Computed values

We ran r2SCAN+rVV10 on Bi2V2WMoO14 (P-1) and found that its average volume per atom is 12.8 A^3/atom.